Computed values

Ba2Pt2In in C2/c was studied in r²SCAN, where its Ba 5p orbital occupancy per atom equals 6.0, its EF-referenced center of mass of the occupied Ba 5p partial DOS equals -13.82 eV, its Pt 5d orbital occupancy per atom equals 9.3, its EF-referenced center of mass of the occupied Pt 5d partial DOS equals -2.93 eV, its In 5s orbital occupancy per atom equals 1.5 and its EF-referenced center of mass of the occupied In 5s partial DOS equals -5.50 eV. Sc2TeSe2 in Immm was studied in PBEsol, with HSE06's band energies, where its hole momentum relaxation time equals 44 fs, its μp along the axis of maximum hole mobility, from full matrix elements equals 440 cm² V⁻¹ s⁻¹, its magnitude of the Seebeck coefficient at a hole concentration of 10¹⁸ cm⁻³ in that model equals 280 μV/K, its hole density-of-states effective mass (HSE06 bands) equals 0.26 m0, its electron weighted mobility μw (mobility × DOS mass^(3/2)) equals 110 cm² V⁻¹ s⁻¹ and its p-type weighted mobility μp(md*/m0)^(3/2) equals 40 cm² V⁻¹ s⁻¹. C10H8ClN3O2 in P-1 was studied in r2SCAN+rVV10, where its E_above_hull equals 376 meV per atom, its atomization energy per atom equals 4.97 eV per atom and its crystal density equals 1.55 g/cm³. Zn3CaSr2 in #123 was studied in r²SCAN, where its second-order elastic constant C11 equals 51.0 GPa, its second-order elastic constant C12 equals 19.3 GPa, its second-order elastic constant C13 equals 20.4 GPa, its second-order elastic constant C33 equals 49.9 GPa, its second-order elastic constant C44 equals 22.0 GPa and its second-order elastic constant C66 equals 25.0 GPa. Within optB86b-vdW, SrTa2O6 in P-31m is found to have an E_form of -3.2 eV per atom. Within r²SCAN, LaAl2 (lanthanum dialuminide) in #65 is found to have an E_form of -0.5 eV per atom. Experiment gives LaAl2 (Fd-3m) a formation enthalpy of -150.7 kJ/mol. Within r²SCAN, an YNi3 contact on ZnO(000-1) is found to have a specific interfacial energy of -2.73 J m-2. Within r²SCAN, Cu3SbSe4 in I-42m is found to have a one-dimensional rms displacement of Cu atoms at 298 K of 0.132 angstrom, a one-dimensional rms displacement of Sb atoms at 298 K of 0.101 angstrom and a one-dimensional rms displacement of Se atoms at 298 K of 0.109 angstrom. Within r2SCAN+rVV10, CaI2(0001) with a tetragonal MoO2(101) overlayer is found to have a smallest cross-interface atomic separation of 3.07 angstrom and an interface dipole Δ of 0.597 eV. AgPd5Mg3 in #193 was studied in r²SCAN, where its Pd 4d orbital occupancy per atom equals 9.6, its EF-referenced center of mass of the occupied Pd 4d partial DOS equals -2.75 eV, its Ag 4d orbital occupancy per atom equals 9.9 and its EF-referenced center of mass of the occupied Ag 4d partial DOS equals -4.96 eV. Within r²SCAN, PuLa2N4 in #55 is found to have a ⟨V_Bader⟩(La) of 19.2 Å³, a ⟨V_Bader⟩(Pu) of 15.3 Å³ and a ⟨V_Bader⟩(N) of 14.6 Å³. KYb(C2O4)2·4H2O in #15 was studied in r2SCAN+rVV10, where its modulus of the Yb atomic spin moment with SO coupling equals 0.87 μ_B.